Simulation summary

Within r2SCAN, SrRu2P2 (I4/mmm) is found to have a volume of the unit cell of 184.0 Å³ and a number of atoms in the cell of 10.

Within optB88-vdW, CsCaP (P4/nmm) is found to have a volume of the unit cell of 206.0 Å³ and a number of atoms in the cell of 6.

Within r2SCAN+rVV10, TlVO3 (Pbcm) is found to have a volume of the unit cell (Z = 4) of 322.4 Å³.

Within r2SCAN, RbNaS (F-43m) is found to have a volume of the unit cell (Z = 4) of 387.3 Å³.

Ru4NiAu (P4/mmm) was studied in PBEsol, where its volume of the unit cell equals 81.42 Å³ and its number of formula units Z equals 1.

Within r2SCAN, Ta3W (P4/nmm) is found to have a volume of the unit cell (8 atoms) of 139.4 Å³.

Within r2SCAN, HfTi3N4 (C2/m) is found to have a volume of the unit cell of 160.9 Å³, a number of atoms in the cell of 16 and a volume per atom of 10.06 Å³.

AlTa2Nb4 (C2/m) was studied in r2SCAN, where its volume of the unit cell equals 248.4 Å³ and its number of formula units Z equals 2.

Within PBEsol, Zn2LaSi2 (P4/mmm) is found to have a volume of the unit cell of 90.61 Å³ and a number of atoms in the cell of 5.

cubic double perovskite Ba2ZnWO6 was studied in vdW-DF3-opt2, where its volume of the unit cell (Z = 4) equals 540.6 Å³.

Within r2SCAN, RbYS2 (P63/mmc) is found to have a volume of the unit cell of 218.9 Å³, a number of atoms in the cell of 8 and a volume per atom of 27.37 Å³.

Within PBEsol, TiTaNi2Al3Si (Pmm2) is found to have a volume of the unit cell (Z = 1) of 111.6 Å³.

ZrAgHg (Pnma) was studied in r2SCAN, where its volume of the unit cell equals 242.0 Å³ and its number of formula units Z equals 4.

δ′-NbN was studied in r2SCAN, where its volume of the unit cell equals 42.64 Å³ and its number of formula units Z equals 2.

Within PBEsol, NdRhSi3 (I4mm) is found to have a volume of the unit cell of 169.7 Å³ and a number of formula units Z of 2.

Within r2SCAN, Ba4Zr3O10 (I4/mmm) is found to have a volume of the unit cell of 534.9 Å³ and a number of formula units Z of 2.

Hf3SnO8 (Cmmm) was studied in PET-OMat-S (machine-learned potential), where its volume of the unit cell equals 264.1 Å³ and its number of formula units Z equals 2.

Within r2SCAN, SrZnSn5 (Cc) is found to have a volume of the unit cell (28 atoms) of 900.8 Å³.

Mg7Zn16GeS24 (Pm) was studied in r2SCANh, where its volume of the unit cell (48 atoms) equals 996.5 Å³.

B6AlP5As2 (R3m) was studied in r2SCAN, where its volume of the unit cell (hexagonal axes) equals 554.6 Å³, its number of formula units Z equals 3 and its volume per atom equals 13.20 Å³.

AgZn2GaO4 (P2/m) was studied in PBEsol, where its volume of the unit cell equals 90.11 Å³, its number of formula units Z equals 1 and its volume per atom equals 11.26 Å³.

Cs2CuF4 (I4/mmm) was studied in SevenNet-l3i5 (machine-learned potential), where its volume of the unit cell equals 277.8 Å³ and its number of atoms in the cell equals 14.

Within r2SCAN, ThMgSi2 (I41/amd) is found to have a volume of the unit cell (32 atoms) of 659.5 Å³.

Within PET-OMat-S (machine-learned potential), FeCoPd2Mn2Ni2 (P2/m) is found to have a volume of the unit cell (16 atoms) of 201.9 Å³.